First-principles data

| compound | space group | theory | remark | result |
|---|---|---|---|---|
| 8H-SiC | P63mc | GFN1-xTB (tight binding) | - | wavenumber of the lowest-lying optical phonon at the Brillouin zone centre (negative if imaginary) 95.77 1/cm |
| Ba3InAlGe2 | Imm2 | r2SCAN meta-GGA | - | Im ε$_{inter}$ at ħω = 3 eV 13; Im ε$_{inter}$ at ħω = 5 eV 5.4 |
| RhVO$_4$ | Pnc2 | r2SCAN meta-GGA | - | nearest-neighbour V–O distance 1.73 Å; nearest-neighbour Rh–O distance 1.99 Å |
| Ag$_3$BiCd$_2$O$_6$ | C2/m | r2SCAN meta-GGA | without LO-TO splitting | highest phonon wavenumber at q = 0 (without LO–TO splitting) 577 1/cm |